First-principles data

a PbClF (001)/SiC (110) [F-43m] junction was studied in r2SCAN+rVV10, where its work of separation (WoS) equals 0.47 J/m2, its minimum atom–atom distance between film and substrate equals 2.22 angstrom and its interface dipole potential step ΔV equals -0.24 eV. A neutral In vacancy defect (Vac_In) in In2SnSe4 (space group C2/m) was studied in r2SCAN+rVV10, where its vacancy-induced change in total magnetic moment equals 0.00 μ_B. Within r2SCAN, Ba3MgRh2O9 (space group P-3m1) is found to have a volume of 13.0 Å3/atom. Within r2SCAN+SOC, C9H18Cl2N6OS (space group P-1) is found to have a spin-orbit-induced spin splitting in the valence band of 0.00 meV, a valence-band spin-splitting constant of 0.00 eV Å, a magnitude of the conduction-band spin splitting of 0.00 meV and a conduction-band spin-splitting coefficient α of 0.00 eV Å. Within LDA, La2ZnPdO6 (space group R-3) is found to have a theoretical bandgap of 1.47 eV. BeZnGeTe4 (space group I-4) was studied in PET-MAD-S 1.6 (machine-learned potential), where its single-crystal elastic constant C44 equals 33.72 GPa, its ν (Hill average) equals 0.222, its vL (polycrystal) equals 3.575 km/s, its transverse acoustic velocity vT in polycrystalline form equals 2.138 km/s and its Debye temperature derived from elastic moduli equals 230.1 K. Within vdW-DF-cx, PdB (space group Cmcm) is found to have a DOS within ~0.2 eV of EF of 0.343 states/eV per atom and a Fermi-surface average of vF of 5.412 10⁵ m/s. Within r2SCAN+rVV10, chalcopyrite ZnSiAs2 (space group I-42d) is found to have an aa component of the lattice thermal conductivity tensor at 300 K (BTE with r2SCAN force constants) of 23.58 W m-1 K-1, a κL along b at 300 K (r2SCAN, phonon BTE) of 23.58 W m-1 K-1, a r2SCAN BTE lattice thermal conductivity along c at 300 K of 21.09 W m-1 K-1, a κ-weighted median phonon MFP (r2SCAN, BTE, 300 K) of 275.0 nm, an average lattice thermal conductivity κL at 300 K without isotope scattering (Boltzmann transport equation, r2SCAN) of 23.67 W m-1 K-1 and a four-phonon scattering rate of heat-carrying phonons normalized to their total rate at 300 K (Boltzmann equation, r2SCAN functional) of 10.2 %. Experimentally, it has a thermal conductivity of 0.14 W/(cm K) (300 K) and a thermal conductivity of 14 W/(m K) (298 K). Ga3Ge2 (space group P-3m1) was studied in r2SCAN, where its mass density equals 5.67 g/cm3, its energy above the convex hull of competing phases equals 46 meV atom⁻¹, its cohesive energy (E_coh) equals 3.21 eV per atom and its total DOS at the Fermi energy equals 0.22 per eV per atom. EuIn2P2 (space group P63/mmc) was studied in r2SCAN+rVV10, where its αs (opaque sample) equals 65 %, its daylight transmittance of a 10 nm film equals 52 %, its width of the energy range where the principal components of Re ε differ in sign equals 0.00 eV and its average imaginary part of the interband relative permittivity (800–2500 nm) equals 5.9. Li2TlF5 (space group Cmcm) was studied in r2SCAN, where its valence-band separation Ev1 − Ev2 equals 0.21 eV. Within r2SCAN, HfAu (space group P4/nmm) is found to have a bulk elastic modulus of 153 GPa.